First-principles data

With r²SCAN, we obtain for orthorhombic NbTaW2C4 (space group Pmmm, No. 47) (at the lattice parameters of Ti2TaNbC4) an electronic DOS in a window of about ±0.2 eV centered on the Fermi energy of 0.397 states/eV per atom.
Calculations on CaNi3CoO8 (space group R-3m) with r2SCAN+U yield a crystallographic density Dx of 4.49 g/cc.
Calculations on hexagonal Mg2FeO5H2 (space group P6_3/mmc, No. 194) with r2SCAN+rVV10 yield a net magnetization of 0.0 Bohr magnetons per atom.
Calculations on monoclinic Ga2CaCl8 (space group C2/m, No. 12) with r2SCAN+rVV10 yield an electron effective mass of 0.62 m₀.
With r²SCAN, we obtain for monoclinic Pt3Rh3Mo2 (space group Pm, No. 6) (remark: metallic, and in good metals electrons carry most of the heat) a B/G of 2.85, a speed of sound (longitudinal) of 5.25 km/s, a transverse sound velocity of 2.57 km/s, a mean sound speed of 2.89 km/s, a θD of 351 K and a κph,min of 0.97 W/mK.
Calculations on a D022 NbGa3 (001) contact to cubic GeTe (100) with r2SCAN+rVV10 with HSE06 band edges (remark: this method failed a lab check: a barrier's change between two metals on one substrate) yield an Ec − EF at the interface of 0.420 eV and an EF − Ev at the interface of -0.139 eV.
With r²SCAN, we obtain for the (0001) surface of kotulskite (PdTe) (space group P63/mmc) (ending in half a plane of Te over Pd) an E_vac − EF of 4.9 eV.
Calculations on monoclinic BiNF3 (space group C2/c, No. 15) with r2SCAN shifted to the HSE06 gap yield a direct absorption onset at α = 1 μm⁻¹ of 6.64 eV, a computed blueshift of the absorption onset from the bandgap of 0.08 eV, a direct absorption onset at α = 10 μm⁻¹ of 6.80 eV, a 589 nm absorption coefficient due to k-conserving transitions of 0.00 per μm and an ideal solar conversion efficiency of a 0.5 micron thick PV cell without phonon-assisted absorption of 0.0 %.
Calculations on P42/mnm ZnF2(101) on P42/mnm MgF2(101), fit 3 with r2SCAN+rVV10 yield a work of separation (WoS) of 1.81 J/m2, a minimum distance across the interface d_min of 1.98 Å and an interface dipole of 0.0835 eV.
Calculations on n-type carriers in rhombohedral PbSb2Te4 (space group R-3m, No. 166) with HSE06 + spin-orbit coupling yield a Seebeck coefficient at 300 K and a carrier concentration of 1e+18 cm⁻³ of -205 μV K⁻¹, a Seebeck coefficient at 300 K and a carrier concentration of 1e+19 cm⁻³ of -95 μV K⁻¹ and a Seebeck coefficient at 300 K and a carrier concentration of 1e+20 cm⁻³ of -32 μV K⁻¹.
With r²SCAN, we obtain for Nb4CoGe (space group P4/mcc) a ΔEf of -0.3 eV/atom.
Calculations on the point defect V_{Fe}⁰ in orthorhombic Fe2Ca3O7 (space group Cmc2_1, No. 36) (under iron-rich conditions) with r2SCAN+U yield an unrelaxed defect formation energy of 8.49 eV and a change in net magnetisation of -6 μB.